Within r2SCAN, NiIn in which zinc replaces 1 of 12 nickel atoms is found to have a volume change on formation from the elements of -7.00 %, a formation energy (E_form) of -0.212 eV/atom and a signed distance to the convex hull of competing phases (negative if stable) of 0.013 eV/atom.

Ti4SnC2Bi [P-6m2] was studied in r2SCAN, where its formation energy relative to the convex hull equals 45 meV per atom, its atomisation energy per atom equals 5.63 eV/atom, its density of states at the Fermi energy equals 0.58 per eV per atom, its γ_band equals 10.96 mJ/(mol K²), its ρ equals 7.31 g/cm3 and its formation energy per atom including spin-orbit coupling equals -0.682 eV/atom.

Within PBEsol+DMFT, Ni2CoAl4 [P4/mmm] is found to have an electronic specific-heat coefficient γ of 15.456 mJ/(mol K²).

HfAl4C4 [P-3m1] was studied in r2SCAN, where its isochoric heat capacity CV at T = 50 K equals 12.6 J/(mol K), its isochoric heat capacity CV at T = 100 K equals 46.8 J/(mol K), its isochoric heat capacity CV at T = 200 K equals 110.7 J/(mol K), its isochoric heat capacity CV at T = 298 K equals 152.1 J/(mol K), its isochoric heat capacity CV at T = 600 K equals 200.7 J/(mol K) and its isochoric heat capacity CV at T = 1000 K equals 215.1 J/(mol K).

Within PBEsol+DMFT, CoNiCu [P4mm] is found to have an electronic specific-heat coefficient γ of 58.47 mJ/(mol K²).

Within r2SCAN, Ca4Cu3Au [Pmm2] is found to have a formation energy relative to the convex hull of 15 meV per atom, an atomisation energy per atom of 3.23 eV/atom, a density of states at the Fermi energy of 0.53 per eV per atom, a γ_band of 10.08 mJ/(mol K²), a ρ of 4.72 g/cm3 and a formation energy per atom including spin-orbit coupling of -0.303 eV/atom.

Ru2MnGe [Fm-3m] was studied in r2SCAN, where its isobaric heat capacity at 300 K equals 95.2 J/(mol K), its specific heat (300 K) equals 0.289 J g⁻¹ K⁻¹ and its molar electronic heat capacity Ce equals 1.6 J/(mol K).

Within r²SCAN+rVV10, Ba3AlSb3 [Cmce] is found to have an isochoric heat capacity CV at T = 50 K of 96.6 J/(mol K), an isochoric heat capacity CV at T = 100 K of 140.0 J/(mol K), an isochoric heat capacity CV at T = 200 K of 163.1 J/(mol K), an isochoric heat capacity CV at T = 298 K of 169.4 J/(mol K), an isochoric heat capacity CV at T = 600 K of 172.9 J/(mol K) and an isochoric heat capacity CV at T = 1000 K of 174.3 J/(mol K).

Within r2SCAN, Mn5Sn7 [I4mm] is found to have a formation energy relative to the convex hull of 79 meV per atom, an atomisation energy per atom of 3.21 eV/atom, a density of states at the Fermi energy of 0.50 per eV per atom, a γ_band of 14.0 mJ/(mol K²), a ρ of 7.20 g/cm3 and a formation energy per atom including spin-orbit coupling of 0.038 eV/atom.

Fe5GeB2 [I4/mcm] was studied in PBEsol+DMFT at 600 K with a fixed double counting, where its proportion of states on the magnetic ions at the poorer edge of the DMFT band gap, defined as 0 if the gap is absent or set by a broad band equals 0.00 % and its electronic heat capacity coefficient by DMFT equals 120.8 mJ/(mol K²).

Within PBEsol+DMFT, chromium diarsenide (CrAs2) [C2/m] is found to have an electronic specific-heat coefficient γ of 4.677 mJ/(mol K²).

BaZr4S8 [R-3m] was studied in r²SCAN+rVV10, where its formation energy relative to the convex hull equals 22 meV per atom, its atomisation energy per atom equals 5.86 eV/atom, its density of states at the Fermi energy equals 0.37 per eV per atom, its γ_band equals 11.2 mJ/(mol K²) and its ρ equals 3.64 g/cm3.

LaRu2As2 [I4/mmm] was studied in PBEsol, where its lowest optical phonon frequency at Γ (imaginary shown as negative) equals 97.34 cm^-1, its direction-averaged CLTE at 300 K equals 16.39 10⁻⁶/K, its macroscopic Grüneisen parameter at 300 K equals 2.291, its isobaric heat capacity at 300 K equals 123.00 J/(mol K) and its entropy at 298.15 K equals 174.80 J/(mol K).

Within r2SCAN, Zr2MoB2 [P4/mbm] is found to have a formation energy relative to the convex hull of 70 meV per atom, an atomisation energy per atom of 6.49 eV/atom, a density of states at the Fermi energy of 0.52 per eV per atom, a γ_band of 6.15 mJ/(mol K²) and a ρ of 7.25 g/cm3.

Within PBEsol+DMFT, Pd5Li2Sb [I4/mmm] (at the lattice parameters of Pd5Cu2Sb) is found to have an electronic specific-heat coefficient γ of 6.648 mJ/(mol K²).

Within r2SCAN, In4GaSn [P4/mmm] is found to have an atomisation energy per atom of 2.52 eV/atom, a density of states at the Fermi energy of 0.44 per eV per atom, a γ_band of 6.24 mJ/(mol K²), a ρ of 7.10 g/cm3 and a formation energy per atom including spin-orbit coupling of 0.093 eV/atom.